trigonal WSeS (space group No. 164), Nb dopant on a W site (Nb(W)), in the growth that favours it most by r²SCAN+rVV10 with HSE06 band edges => E_form at the VBM (q = 0) 0.34 eV, E_form at the VBM (q = -1) 0.43 eV
wurtzite GaN (space group P63mc), interstitial Ti, in the growth that favours it most by r²SCAN with HSE06 band edges (remark: further charges may be stable) => E_form at the VBM (q = +2) 3.29 eV, E_form at the VBM (q = +1) 6.32 eV
monoclinic Ag2SeO3 (space group No. 14), Cl dopant on an O site (Cl(O)), site 4e at 0.27 0.53 0.31, in equilibrium with the phases into which the crystal would decompose by r²SCAN with HSE06 band edges => E_form at the VBM (q = +1) -0.25 eV, E_form at the VBM (q = 0) 1.44 eV, E_form at the VBM (q = -1) 3.59 eV
orthorhombic MgCd2Se2S (space group No. 36), F dopant on a S site (F(S)), in the growth that favours it most by r²SCAN+rVV10 with HSE06 band edges (remark: further charges may be stable) => E_form at the VBM (q = +1) -0.41 eV, E_form at the VBM (q = -1) 3.54 eV
monoclinic Rb2Bi2(SeO3)3F2 (space group No. 8), antisite Rb on the Bi sublattice (Rb(Bi)), site 2a at 0.71 0 0.18, in the growth that favours it most by r²SCAN with HSE06 band edges (remark: further charges may be stable) => E_form at the VBM (q = -1) 2.95 eV, E_form at the VBM (q = -2) 4.29 eV
monoclinic C9H7NO4Zn (space group No. 15), Cl dopant on an O site (Cl(O)), site 8f at 0.06 0.1 0.57, in equilibrium with the phases into which the crystal would decompose by r²SCAN+rVV10 with HSE06 band edges (remark: further charges may be stable) => E_form at the VBM (q = +1) 0.34 eV, E_form at the VBM (q = 0) 3.17 eV, E_form at the VBM (q = -1) 8.55 eV
monoclinic SrSiN2 (space group No. 14), Al dopant on a Si site (Al(Si)), in the growth that favours it most by r²SCAN with HSE06 band edges (remark: further charges may be stable) => E_form at the VBM (q = +1) 2.43 eV, E_form at the VBM (q = 0) 1.51 eV, E_form at the VBM (q = -1) 2.10 eV
monoclinic YSc3O6 (space group No. 11), antisite Y on the Sc sublattice (Y(Sc)), site 2e at 0.68 0.25 0.01, in the growth that favours it most by r²SCAN with HSE06 band edges => E_form at the VBM (q = 0) 0.15 eV